First-principles data

| crystal | space group | functional | result |
|---|---|---|---|
| SnSe | P63/mmc | LDA | unit cell volume (Z = 2) 103.7 Å³ |
| CdZn$_{3}$Se$_{2}$Te$_{2}$ | Pm, #6 | SevenNet-0 (machine-learned potential) | unit cell volume 223.5 Å³; number of formula units Z 1 |
| MgZn$_{7}$SSe$_{7}$ | P3m1, #156 | PET-MAD-S 1.6 (machine-learned potential) | unit cell volume 364.6 Å³; number of formula units Z 1 |
| cubic NaCs2SbCl6 | - | r2SCAN+rVV10 | unit cell volume (40 atoms) 1213 Å³ |
| Hg3SeTe2 | C2221 | PBEsol | unit cell volume (Z = 4) 783.3 Å³ |
| CsRbAuP | P2$_{1}$/m, #11 | optB88-vdW | unit cell volume (Z = 2) 262.7 Å³ |
| Cs$_{5}$Mo$_{4}$AsO$_{16}$ | P$\bar{1}$, #2 | r2SCAN | unit cell volume (52 atoms) 1053 Å³ |
| Sr$_{2}$RuGa | R3m, #160 | OFR2 | unit cell volume (hexagonal axes, 12 atoms) 383.7 Å³ |